Calculated properties

At the MACE-MPA-0 (machine-learned potential) level, ordered AuGa0.5Al0.5S2 (I-4, No. 82) shows a volume of the unit cell of 344.2 Å³, a number of atoms in the cell of 16 and a volume per atom of 21.51 Å³.
At the MACE-MPA-0 (machine-learned potential) level, monoclinic NbTe2 shows a volume of the unit cell (Z = 6) of 497.1 Å³.
At the PET-OMat-S+D3(BJ) (machine-learned potential) level, Cd3HgSTe3 (R3m) shows a volume of the unit cell (hexagonal axes) of 770.6 Å³ and a number of formula units Z of 3.
According to PBEsol, CuBiZrS4 (Imma, No. 74) has a volume of the unit cell of 603.7 Å³ and a number of atoms in the cell of 28.